Computed values

Crystal & Symmetry & Case & Theory & Remark & Result \\
\hline
wurtzite GaSb & P63mc & interstitial Ga, in the growth that favours it most & r2SCAN+rVV10 with HSE06 band edges & further charges may be stable & E$_{form}$ at the VBM (q = +1) 1.16 eV; E$_{form}$ at the VBM (q = 0) 1.89 eV \\
SrAu$_2$O$_4$ & No. 88 & lanthanum at the strontium position, at the chemical potentials of the host's decomposition phases & r2SCAN with HSE06 band edges & further charges may be stable & E$_{form}$ at the VBM (q = +1) -1.35 eV \\
Y$_4$Zr$_3$O$_{12}$ & No. 2 & magnesium at the yttrium position, Wyckoff position 2i (0.3, 0.13, 0.61), at the chemical potential limit that most favours the defect & r2SCAN with HSE06 band edges & further charges may be stable & E$_{form}$ at the VBM (q = +1) 1.52 eV; E$_{form}$ at the VBM (q = 0) 2.37 eV; E$_{form}$ at the VBM (q = -1) 3.46 eV \\
Ga$_4$SnS$_7$ & No. 7 & gallium antisite on the tin site, under the most favorable growth conditions for the defect & r2SCAN with HSE06 band edges & further charges may be stable & E$_{form}$ at the VBM (q = +1) -0.32 eV; E$_{form}$ at the VBM (q = 0) 1.17 eV; E$_{form}$ at the VBM (q = -1) 2.60 eV \\
hexagonal Ga2S3 & P61 & interstitial H, in the growth that favours it most & r2SCAN with HSE06 band edges & - & E$_{form}$ at the VBM (q = +1) -0.35 eV; E$_{form}$ at the VBM (q = -1) 3.71 eV \\
Sr$_2$ZnMoO$_6$ & No. 87 & manganese at the zinc position, under the most favorable growth conditions for the defect & r2SCAN with HSE06 band edges & - & E$_{form}$ at the VBM (q = +5) -8.46 eV; E$_{form}$ at the VBM (q = +4) -7.76 eV; E$_{form}$ at the VBM (q = +3) -6.90 eV; E$_{form}$ at the VBM (q = +2) -5.88 eV; E$_{form}$ at the VBM (q = +1) -3.01 eV \\
Zn4SeS3 & R3m & Se on Zn's site, site 3a at 0 0 0.5, in the growth that favours it most & r2SCAN with HSE06 band edges & further charges may be stable & E$_{form}$ at the VBM (q = +2) 2.04 eV; E$_{form}$ at the VBM (q = +1) 1.91 eV; E$_{form}$ at the VBM (q = 0) 2.28 eV; E$_{form}$ at the VBM (q = -1) 3.96 eV; E$_{form}$ at the VBM (q = -2) 5.89 eV \\
CaAl$_2$O(BO$_3$)$_2$ & No. 167 & fluorine at the oxygen position, Wyckoff position 6a at (0, 0, 0.25), chemical potentials most favourable to the defect & r2SCAN with HSE06 band edges & - & E$_{form}$ at the VBM (q = +1) -3.13 eV; E$_{form}$ at the VBM (q = 0) 2.56 eV; E$_{form}$ at the VBM (q = -1) 7.50 eV \\
Ba$_2$TiSnO$_6$ & No. 225 & tin vacancy defect, under the most favorable growth conditions for the defect & r2SCAN with HSE06 band edges & - & E$_{form}$ at the VBM (q = +1) 3.33 eV; E$_{form}$ at the VBM (q = -1) 6.23 eV; E$_{form}$ at the VBM (q = -4) 9.89 eV \\
La$_3$CuGeS$_7$ & No. 173 & iron at the copper position, under the most favorable growth conditions for the defect & r2SCAN with HSE06 band edges & - & E$_{form}$ at the VBM (q = +2) -1.66 eV; E$_{form}$ at the VBM (q = +1) -0.93 eV; E$_{form}$ at the VBM (q = 0) 0.76 eV; E$_{form}$ at the VBM (q = -1) 3.28 eV \\
melilite-type barium magnesium disilicate & - & oxygen vacancy defect, Wyckoff site 4e at 0.36, 0.86, 0.75, growth conditions giving the lowest defect formation energy & r2SCAN with HSE06 band edges & further charges may be stable & E$_{form}$ at the VBM (q = +1) -2.09 eV; E$_{form}$ at the VBM (q = 0) 1.05 eV \\
BaPdTeO$_6$ & No. 149 & interstitial oxygen, at the chemical potentials of the host's decomposition phases & r2SCAN with HSE06 band edges & - & E$_{form}$ at the VBM (q = 0) 2.09 eV; E$_{form}$ at the VBM (q = -1) 6.22 eV; E$_{form}$ at the VBM (q = -2) 9.47 eV \\
Na2Ta4O11 & R-3c & Gd on Na's site, in the growth that favours it most & r2SCAN with HSE06 band edges & further charges may be stable & E$_{form}$ at the VBM (q = +2) -7.85 eV \\
NaLaMgTeO$_6$ & No. 11 & oxygen vacancy defect, Wyckoff site 2e at 0.81, 0.25, 0.99, growth conditions giving the lowest defect formation energy & r2SCAN with HSE06 band edges & further charges may be stable; By its imaginary polar vibration the perfect crystal would distort at 0 K, and these numbers are for the undistorted form & E$_{form}$ at the VBM (q = +2) -3.32 eV; E$_{form}$ at the VBM (q = +1) -0.52 eV; E$_{form}$ at the VBM (q = 0) 2.14 eV \\
ScInS$_2$ & No. 166 & tin at the indium position, under the most favorable growth conditions for the defect & r2SCAN with HSE06 band edges & - & E$_{form}$ at the VBM (q = +1) 0.55 eV; E$_{form}$ at the VBM (q = 0) 1.28 eV; E$_{form}$ at the VBM (q = -1) 1.85 eV; E$_{form}$ at the VBM (q = -2) 2.35 eV; E$_{form}$ at the VBM (q = -3) 2.75 eV \\
rocksalt potassium hydride & - & potassium vacancy defect, at the chemical potentials of the host's decomposition phases & r2SCAN with HSE06 band edges & further charges may be stable & E$_{form}$ at the VBM (q = +2) 0.26 eV; E$_{form}$ at the VBM (q = +1) -0.20 eV; E$_{form}$ at the VBM (q = -1) 4.24 eV \\